First-principles data

Ca2Pd7P4 (calcium palladium phosphide) in Pmn21 was studied in r2SCAN meta-GGA, where its formation energy equals -0.82 eV/atom.
Within r2SCAN+U, a random alloy of Sr1.833Ba0.167Ti6O13 in C2/m is found to have a formation energy of -3.33 eV/atom.
Within vdW-DF3-opt2, Tl4Nb2S11 in P-1 is found to have a formation energy of -0.60 eV/atom.
α-bismuth triborate in C2 was studied in rev-vdW-DF2, where its formation energy equals -2.25 eV/atom.
Within r2SCAN+rVV10, Gd3Au3Sb4 (gadolinium gold antimonide) in I-43d is found to have a formation energy of -0.93 eV/atom.
Ca8Bi5Te in I-4 was studied in r2SCAN+rVV10, where its formation energy equals -1.18 eV/atom.
K3BiZn2O6 (potassium bismuth zinc oxide) in C2/m was studied in r2SCAN meta-GGA, where its formation energy equals -1.47 eV/atom.
RbZnSbBr6 in P312 was studied in r2SCAN+rVV10, where its formation energy equals -1.04 eV/atom.
intermetallic Ag4InBi in F-43m was studied in AM05 (remark: doubtful: it includes the strain energy of another functional's geometry), where its formation energy equals 0.02 eV/atom.
Within r2SCAN meta-GGA, Ca2AuAs (calcium gold arsenide) in Fm-3m is found to have a formation energy of -1.09 eV/atom.
Sc2Pd9Te (scandium palladium telluride) in P4/mmm was studied in r2SCAN meta-GGA, where its formation energy equals -0.64 eV/atom.
CrAsS3 in Pnma was studied in r2SCAN+rVV10, where its formation energy equals -0.61 eV/atom.
Within r2SCAN meta-GGA, TlAs2 (thallium arsenide) in P6/mmm is found to have a formation energy of 0.34 eV/atom.
Within SevenNet-l3i5 (machine-learned potential), gallium niobate in I41md is found to have a formation energy of -2.19 eV/atom.
Within DFT-LDA, intermetallic Ba4RhAg3 in R-3m (remark: doubtful: it includes the strain energy of another functional's geometry) is found to have a formation energy of -0.13 eV/atom.
silver bismuth sulfide in P-4m2 was studied in DFT-LDA (remark: doubtful: it includes the strain energy of another functional's geometry), where its formation energy equals -0.14 eV/atom. Experimentally, AgBiS2 (phase not stated) has a formation enthalpy of -118.6 kJ/mol (298 K, EMF).
Within r2SCAN meta-GGA, Rb2CaPuO6 in Fm-3m is found to have a formation energy of -2.34 eV/atom.
Within r2SCAN meta-GGA, Nb5Al2C3 (niobium aluminum carbide) in R-3m is found to have a formation energy of -0.62 eV/atom.
Within PET-OMat-S (machine-learned potential), BeCu2GeSe4 in I-4 is found to have a formation energy of -0.38 eV/atom.
Within r2SCAN+U, Sr3Co2O4Cl2 in I4/mmm is found to have a formation energy of -2.35 eV/atom.
Within r2SCAN+rVV10, niobium dioxide chloride in Pnma is found to have a formation energy of -2.52 eV/atom.
Within r2SCAN meta-GGA, Ni4Ir2GaSi (nickel iridium gallium silicide) in P-4m2 is found to have a formation energy of -0.31 eV/atom.
Mn7Pt in P4/mmm was studied in GGA-PBEsol (remark: not the ground state; doubtful), where its formation energy equals -0.02 eV/atom.
Sc3Hf2ZrRu3Ir3 in Imm2 was studied in r2SCAN meta-GGA, where its formation energy equals -0.98 eV/atom.